## Mo$_{10}$Zr$_{10}$B$_{2}$C$_{13}$ [#1], far pair
vdW-DF2 results
remark: doubtful: it includes the strain energy of another functional's geometry
pairwise interaction energy ΔE$_{int}$ (positive = repulsive): 0.307 eV